We ran DFT-r2SCAN on NaPt2Se3 in P63mc, hexagonal and found that its dimensionless Fröhlich coupling strength for electrons is 0.525, its Eb (electron polaron) is 8.9 meV, its polaron effective mass m*p (electron) is 0.49 m_0, its hole–LO-phonon Fröhlich coupling αh is 1.09, its E_bind of the hole polaron is 19 meV and its polaron effective mass mp* (holes) is 2.0 m_0.
When valence-band holes in Mg6ZrS8 in Fm-3m, cubic is calculated with r2SCAN+SOC, the Seebeck coefficient at 900 K and a carrier concentration of 1e+18 cm⁻³ is 779 μV K⁻¹, the Seebeck coefficient at 900 K and a carrier concentration of 1e+19 cm⁻³ is 581 μV K⁻¹, the Seebeck coefficient at 900 K and a carrier concentration of 1e+20 cm⁻³ is 383 μV K⁻¹ and the Seebeck coefficient at 900 K and a carrier concentration of 1e+21 cm⁻³ is 190 μV K⁻¹.